{"compound": "AlInAsSb", "space_group": "P222₁, #17", "method": "PBE", "volume of the conventional unit cell (8 atoms) [Å³]": 237.2}
{"compound": "InTi₂Hf₃", "space_group": "Cmmm, #65", "method": "PBEsol", "volume of the conventional unit cell (12 atoms) [Å³]": 236.7}
{"compound": "Sn₂Cu₂PdAg₃", "space_group": "Amm2, #38", "method": "SevenNet-0 (machine-learned potential)", "volume of the conventional unit cell (Z = 2) [Å³]": 276.0}
{"compound": "Pd₆MnV₂", "space_group": "C2/m, #12", "method": "r2SCAN", "volume of the conventional unit cell [Å³]": 264.6, "number of formula units Z": 2}
{"compound": "ordered ZnS₀.₈Te₀.₂", "space_group": "I4̄m2, #119", "method": "Stillinger-Weber (force field)", "volume of the conventional unit cell [Å³]": 433.6, "number of atoms in the cell": 20}
{"compound": "Al₄TaTi₃", "space_group": "C2/m, #12", "method": "HISS", "volume of the conventional unit cell [Å³]": 257.1, "number of atoms in the cell": 16}
{"compound": "Hg₂LuLi", "space_group": "Fm3̄m, #225", "method": "r2SCAN", "volume of the conventional unit cell (16 atoms) [Å³]": 334.9}
{"compound": "ZrLi₈O₆", "space_group": "R3̄, #148", "method": "r2SCAN", "volume of the conventional unit cell (hexagonal axes, Z = 3) [Å³]": 397.8}
{"compound": "TiZrGe₂O₈", "space_group": "I4̄, #82", "method": "rigid-ion Morse (force field)", "volume of the conventional unit cell [Å³]": 257.3, "number of formula units Z": 2}
{"compound": "La2Hf2O7", "space_group": "C2/m", "method": "PBEsol", "volume of the conventional unit cell (Z = 2) [Å³]": 389.1}
{"compound": "ScLuB₂O₆", "space_group": "R3̄, #148", "method": "r2SCAN", "volume of the conventional unit cell (hexagonal axes, 30 atoms) [Å³]": 318.7}
{"compound": "USrRa₄O₈", "space_group": "C2/m, #12", "method": "r2SCAN", "volume of the conventional unit cell [Å³]": 563.6, "number of atoms in the cell": 28}